{"compound": "Cd7Se3Te4", "space_group": "#160", "method": "DFT-r2SCAN", "unit cell volume (hexagonal axes) [Å³]": 1363, "number of atoms in the cell": 42}
{"compound": "CoPd2ZrO6", "space_group": "P1", "method": "DFT-r2SCAN", "unit cell volume [Å³]": 222.4, "number of atoms in the cell": 20}
{"compound": "Nb3SiC3", "space_group": "#194", "method": "DFT-PBEsol", "cell volume (14 atoms) [Å³]": 163.5, "volume per atom [Å³]": 11.68}
{"compound": "Ta2RuAu", "space_group": "#129", "method": "DFT-r2SCAN", "unit cell volume [Å³]": 134.1, "number of formula units Z": 2, "volume per atom [Å³]": 16.76}
{"compound": "C54 TiSi2", "space_group": "Fddd", "method": "DFT-r2SCAN", "volume of the conventional unit cell [Å³]": 335.0, "number of formula units Z": 8}
{"compound": "Ta2HfSi6", "space_group": "C222", "method": "TPSS", "volume of the conventional unit cell (18 atoms) [Å³]": 266.5}
{"compound": "antiperovskite Ti3TlN", "method": "DFT-r2SCAN", "volume of the conventional unit cell [Å³]": 73.81, "number of atoms in the cell": 5}
{"compound": "BN", "space_group": "F-43m", "method": "non-SCC DFTB (tight binding)", "unit cell volume (8 atoms) [Å³]": 50.76}
{"compound": "double perovskite Cs2TlAgCl6", "method": "r2SCAN+rVV10", "cell volume V [Å³]": 1162, "number of formula units Z": 4}
{"compound": "Pb2ZrNbO6", "space_group": "#123", "method": "DFT-r2SCAN", "unit-cell volume (10 atoms) [Å³]": 139.0}
{"compound": "ScAlGaN3", "space_group": "#156", "method": "DFT-PBEsol", "volume of the unit cell (Z = 1) [Å³]": 57.92}
{"compound": "Y2Sc2AlN5", "space_group": "#71", "method": "DFT-HSE06", "cell volume [Å³]": 243.6, "number of atoms in the cell": 20}
{"compound": "ThUPdPt5", "space_group": "#123", "method": "DFT-r2SCAN", "volume of the unit cell (8 atoms) [Å³]": 146.6}
{"compound": "LiVPtZn", "space_group": "#216", "method": "TM", "unit cell volume [Å³]": 211.0, "number of formula units Z": 4}
{"compound": "rock-salt germanium carbide", "space_group": "#225", "method": "DFT-r2SCAN", "conventional cell volume (8 atoms) [Å³]": 82.22}
{"compound": "B11 TiCu", "method": "DFT-PBEsol", "conventional cell volume (4 atoms) [Å³]": 55.27}